Calculated properties

When Te on the Al site in ScAlTeO6 [P-31c, No. 163] (under the most favorable growth conditions for the defect) is calculated with r²SCAN with HSE06 band edges (remark: further charges may be stable), the formation energy with Fermi level at valence band top (charge +3) is -5.39 eV, the formation energy with Fermi level at valence band top (charge +2) is -2.44 eV and the formation energy with Fermi level at valence band top (charge +1) is 0.17 eV.
When an O vacancy defect in SrAl2Sb2O7 [R32, No. 155] (Wyckoff site 18f, x = -0.0, y = 0.61, z = 0.07, optimal growth conditions for forming this defect) is calculated with r²SCAN with HSE06 band edges (remark: further charges may be stable), the formation energy with Fermi level at valence band top (charge +2) is -0.78 eV, the formation energy with Fermi level at valence band top (charge +1) is 0.78 eV and the formation energy with Fermi level at valence band top (charge 0) is 2.54 eV.
When Mo on Se's site in 2H-MoSe2 [P63/mmc] (in the growth that favours it most) is calculated with r²SCAN+rVV10 with HSE06 band edges (remark: The perfect crystal gains by a distortion that a defect or a carrier set off in another calculation, so it is probably unstable at 0 K, and these numbers are for the undistorted form), the formation energy with Fermi level at valence band top (charge +2) is 3.30 eV, the formation energy with Fermi level at valence band top (charge +1) is 3.15 eV, the formation energy with Fermi level at valence band top (charge 0) is 3.69 eV, the formation energy with Fermi level at valence band top (charge -1) is 4.61 eV and the formation energy with Fermi level at valence band top (charge -2) is 7.08 eV.
When an O interstitial in CaAs2O6 [P-31m, No. 162] (under the most favorable growth conditions for the defect) is calculated with r²SCAN with HSE06 band edges (remark: further charges may be stable), the formation energy with Fermi level at valence band top (charge -2) is 12.71 eV.
When an O interstitial in ordered Cd0.25Zn0.75O [Pmn21, No. 31] (under the most favorable growth conditions for the defect) is calculated with r²SCAN with HSE06 band edges, the formation energy with Fermi level at valence band top (charge +1) is 2.70 eV, the formation energy with Fermi level at valence band top (charge 0) is 2.52 eV, the formation energy with Fermi level at valence band top (charge -1) is 4.76 eV and the formation energy with Fermi level at valence band top (charge -2) is 6.82 eV.
When a Hg vacancy defect in ordered Mg0.8Hg0.2S [R3m, No. 160] (under the most favorable growth conditions for the defect) is calculated with r²SCAN with HSE06 band edges (remark: further charges may be stable), the formation energy with Fermi level at valence band top (charge +2) is 1.01 eV, the formation energy with Fermi level at valence band top (charge 0) is 1.71 eV, the formation energy with Fermi level at valence band top (charge -1) is 2.54 eV and the formation energy with Fermi level at valence band top (charge -2) is 3.82 eV.
We ran r²SCAN with HSE06 band edges on Zn on the Ag site in AgZn2GaSe4 [I-42m, No. 121] (under the most favorable growth conditions for the defect) and found that its formation energy with Fermi level at valence band top (charge +1) is -0.77 eV and its formation energy with Fermi level at valence band top (charge 0) is 1.05 eV.
We ran r²SCAN+rVV10 with HSE06 band edges on a Cu interstitial in chalcostibite copper antimony disulfide [Pnma, No. 62] (under the most favorable growth conditions for the defect) and found that its formation energy with Fermi level at valence band top (charge +1) is 0.30 eV, its formation energy with Fermi level at valence band top (charge 0) is 1.79 eV and its formation energy with Fermi level at valence band top (charge -1) is 2.74 eV.
We ran r²SCAN with HSE06 band edges on Ti vacancy in Ba2HfTiO6 [P4mm] (in the growth that favours it most) (remark: further charges may be stable) and found that its formation energy with Fermi level at valence band top (charge +2) is 4.33 eV, its formation energy with Fermi level at valence band top (charge +1) is 4.63 eV, its formation energy with Fermi level at valence band top (charge 0) is 5.55 eV, its formation energy with Fermi level at valence band top (charge -1) is 7.16 eV, its formation energy with Fermi level at valence band top (charge -2) is 8.99 eV and its formation energy with Fermi level at valence band top (charge -4) is 10.77 eV.
When O vacancy in BaMgO2 [Cmcm] (site 4a at 0 0 0, in the growth that favours it most) is calculated with r²SCAN with HSE06 band edges (remark: further charges may be stable), the formation energy with Fermi level at valence band top (charge +2) is -4.67 eV and the formation energy with Fermi level at valence band top (charge +1) is -2.30 eV.
When an Y vacancy defect in YAlTeO6 [P-31c, No. 163] (under the most favorable growth conditions for the defect) is calculated with r²SCAN with HSE06 band edges, the formation energy with Fermi level at valence band top (charge +3) is 4.37 eV, the formation energy with Fermi level at valence band top (charge +2) is 5.07 eV, the formation energy with Fermi level at valence band top (charge +1) is 6.13 eV, the formation energy with Fermi level at valence band top (charge -2) is 11.24 eV and the formation energy with Fermi level at valence band top (charge -3) is 13.68 eV.
We ran r²SCAN with HSE06 band edges on an O vacancy defect in CuNbO3 [P21/c, No. 14] (Wyckoff position 4e (0.25, 0.62, 0.01), at the chemical potential limit most favorable to the defect) (remark: further charges may be stable) and found that its formation energy with Fermi level at valence band top (charge +1) is 2.00 eV and its formation energy with Fermi level at valence band top (charge 0) is 3.09 eV.
When a F substitutional on I in Re6Se7I4 [R3c, No. 161] (18b (0.07, 0.4, 0.95), μ_i set by the competing phases the host would decompose into) is calculated with r²SCAN+rVV10 with HSE06 band edges, the formation energy with Fermi level at valence band top (charge 0) is 0.68 eV, the formation energy with Fermi level at valence band top (charge -1) is 2.85 eV and the formation energy with Fermi level at valence band top (charge -2) is 5.91 eV.
When a Ba vacancy defect in BaRh2Si9 [C2/c, No. 15] (under the most favorable growth conditions for the defect) is calculated with r²SCAN with HSE06 band edges, the formation energy with Fermi level at valence band top (charge 0) is 2.50 eV, the formation energy with Fermi level at valence band top (charge -1) is 2.50 eV and the formation energy with Fermi level at valence band top (charge -2) is 2.51 eV.
We ran r²SCAN with HSE06 band edges on Be on the Si site in chalcopyrite beryllium silicon nitride (under the most favorable growth conditions for the defect) and found that its formation energy with Fermi level at valence band top (charge +1) is 3.42 eV, its formation energy with Fermi level at valence band top (charge 0) is 4.43 eV, its formation energy with Fermi level at valence band top (charge -1) is 5.55 eV and its formation energy with Fermi level at valence band top (charge -2) is 7.85 eV.
When a Li substitutional on Zn in Zn3BeSe4 [P-43m, No. 215] (under the most favorable growth conditions for the defect) is calculated with r²SCAN with HSE06 band edges (remark: further charges may be stable), the formation energy with Fermi level at valence band top (charge 0) is 1.02 eV and the formation energy with Fermi level at valence band top (charge -1) is 1.26 eV.
When Li on Cd's site in MgCdTeSe [R3m] (in the growth that favours it most) is calculated with r²SCAN+rVV10 with HSE06 band edges, the formation energy with Fermi level at valence band top (charge 0) is 0.79 eV and the formation energy with Fermi level at valence band top (charge -1) is 0.90 eV.
We ran r²SCAN with HSE06 band edges on a Ca interstitial in cubic perovskite cesium calcium fluoride [Pm-3m, No. 221] (under the most favorable growth conditions for the defect) and found that its formation energy with Fermi level at valence band top (charge +2) is -10.07 eV and its formation energy with Fermi level at valence band top (charge +1) is -2.36 eV.
When an Al substitutional on Ge in Mg2Ge3O8 [C2/m, No. 12] (2a site (0, 0, 0), most favorable growth conditions for the defect) is calculated with r²SCAN with HSE06 band edges (remark: further charges may be stable), the formation energy with Fermi level at valence band top (charge 0) is 1.60 eV and the formation energy with Fermi level at valence band top (charge -1) is 3.14 eV.
When a Mg substitutional on Cu in CaCuN [P42/mmc, No. 131] (under the most favorable growth conditions for the defect) is calculated with r²SCAN with HSE06 band edges (remark: further charges may be stable), the formation energy with Fermi level at valence band top (charge +1) is 0.01 eV and the formation energy with Fermi level at valence band top (charge 0) is 1.38 eV.
We ran r²SCAN+rVV10 with HSE06 band edges on Bi on the Sb site in BiSb7Te12 [C2/m, No. 12] (Wyckoff 8j, (x, y, z) = (0.15, 0.38, 0.19), defect E_f minimized over growth conditions) and found that its formation energy with Fermi level at valence band top (charge 0) is 0.00 eV.
We ran r²SCAN+rVV10 with HSE06 band edges on a Hg vacancy defect in BaHgSe2 [Pmc21, No. 26] (2b lattice site, (x, y, z) = (0.5, 0.14, 0.51), growth limit where this defect forms most easily) and found that its formation energy with Fermi level at valence band top (charge +4) is 0.21 eV, its formation energy with Fermi level at valence band top (charge +2) is 0.34 eV, its formation energy with Fermi level at valence band top (charge +1) is 1.25 eV, its formation energy with Fermi level at valence band top (charge 0) is 1.41 eV, its formation energy with Fermi level at valence band top (charge -1) is 1.91 eV and its formation energy with Fermi level at valence band top (charge -2) is 2.69 eV.
We ran r²SCAN with HSE06 band edges on a W substitutional on Ta in baddeleyite-type tantalum oxynitride (under the most favorable growth conditions for the defect) and found that its formation energy with Fermi level at valence band top (charge -1) is 4.17 eV.
We ran r²SCAN with HSE06 band edges on C on Si's site in SiC [P3m1] (site 1b at 1/3 2/3 0.6, in the growth that favours it most) and found that its formation energy with Fermi level at valence band top (charge +1) is 3.55 eV and its formation energy with Fermi level at valence band top (charge 0) is 3.28 eV.